hybrid DFT (HSE06) predicts that the Sc-Pt-Ni compound ScPt₂Ni (I4/mmm, No. 139) (remark: doubtful) has a cell volume V (8 atoms) of 121.7 Å³.

hybrid DFT (HSE06) predicts that Y2ErAuZn2 (P-3m1) (remark: doubtful) has a unit-cell volume (6 atoms) of 137.6 Å³ and a volume per atom of 22.94 Å³.

PET-OMat-S (machine-learned potential) gives the Zr-Ru-Sn compound ZrRu₂Sn (Fm3̄m, No. 225) a cell volume V of 270.8 Å³ and a number of formula units Z of 4.

DFT (r2SCAN) gives elpasolite Cs₂NaYBr₆ a conventional cell volume (Z = 4) of 1458 Å³.

DFT (r2SCAN) gives Zr3Bi (P63/mmc) a volume of the conventional unit cell (8 atoms) of 183.9 Å³.

DFT-PBEsol gives the manganese cobalt telluride MnCoTe₂ (P3̄m1, No. 164) (remark: doubtful: it relaxed to a cell whose proportions differ from the given one's by over 8%) a volume of the conventional unit cell of 73.67 Å³ and a number of atoms in the cell of 4.

MACE-MPA-0 (machine-learned potential) predicts that Mg3Zn5S7Se (P3m1) has a unit cell volume (16 atoms) of 348.5 Å³ and a volume per atom of 21.78 Å³.

DFT (r2SCAN) gives BaCaBiTaO₆ (R3, No. 146) a volume of the unit cell (hexagonal axes, Z = 3) of 451.4 Å³.

DFT (r2SCAN) predicts that MnCoAl2 (I4/mmm) has a unit cell volume (8 atoms) of 100.2 Å³.

DFT-PBEsol predicts that Y₄Sb₃S (Pmm2, No. 25) has a conventional cell volume of 220.1 Å³ and a number of atoms in the cell of 8.

r2SCAN+rVV10 predicts that SiSe (Cmc2₁, No. 36) has a cell volume of 195.2 Å³, a number of atoms in the cell of 8 and a volume per atom of 24.40 Å³.

r2SCAN+rVV10 gives βII-Li₃VO₄ a unit cell volume of 165.3 Å³ and a number of formula units Z of 2.

PET-OMat-S (machine-learned potential) predicts that the V-Ni compound V₂Ni₃ (Cmcm, No. 63) has a cell volume of 233.9 Å³ and a number of formula units Z of 4.

SCAN+rVV10 predicts that Ba2InO4 (I4/mmm) has a cell volume V of 233.7 Å³, a number of formula units Z of 2 and a volume per atom of 16.69 Å³.

DFT-PBEsol predicts that cubic CaTiO₃ has a unit-cell volume of 56.82 Å³ and a number of formula units Z of 1.

r2SCANh gives the lanthanum silver oxide LaAgO₂ (R3̄m, No. 166) a volume of the unit cell (hexagonal axes) of 232.7 Å³, a number of formula units Z of 3 and a volume per atom of 19.39 Å³.